DFT results

| compound | functional | vibrational entropy (50 K) [J/(mol K)] | vibrational entropy (100 K) [J/(mol K)] | vibrational entropy (200 K) [J/(mol K)] | vibrational entropy (298 K) [J/(mol K)] | vibrational entropy (600 K) [J/(mol K)] | vibrational entropy (1000 K) [J/(mol K)] |
|---|---|---|---|---|---|---|---|
| L12 TmAl$_{3}$ | r²SCAN | 6.4 | 28.8 | 75.6 | 110.0 | 176.4 | 226.8 |